At the r2SCAN level, monoclinic MgZnGa in C2/m shows an imaginary part of the interband dielectric function at 3 eV of 14 and an imaginary part of the interband dielectric function at 5 eV of 2.6.
According to r2SCAN+rVV10, C15H13BrN2 in P-1 has a calculated Eg of 3.3 eV.
According to r2SCAN, triclinic CaPd2O2(SeO4) in P-1 has a ρ of 5.00 g/cc, an E_hull (compound itself excluded from the hull) of 61 meV atom⁻¹ and a crystal binding energy relative to isolated atoms of 4.25 eV/atom.
At the r2SCAN shifted to the HSE06 gap level, triclinic Ca9Ga10Nb2Si6O42 in P1 shows a calculated excess of the optical onset over the energy gap of 0.02 eV, a direct optical absorption onset E_onset at 10 μm⁻¹ of 5.65 eV, an absorption coefficient at 589 nm from direct transitions of 0.00 per μm and a theoretical maximum power conversion efficiency of a 0.5 μm thick solar cell from direct absorption of 17.0 %.